Simulation summary

tetragonal Mn$_{2}$CoZnC [P4/mmm, No. 123] was studied in vdW-DF2 (remark: other calculations of this phase find no net moment), where its total magnetic moment equals 5.04 μB/formula unit.
BaReO4 [Cmcm] was studied in DFT-r2SCAN, where its net moment per formula unit equals 0.00 μB.
orthorhombic FeBO$_{3}$ (iron(III) borate) [Pnma, No. 62] was studied in r2SCAN+U, where its net magnetic moment equals 0.00 μB per formula unit.
Within optB88-vdW, TiVO3 [R3c] (remark: not the ground state) is found to have a net magnetic moment of 2.41 μB per formula unit.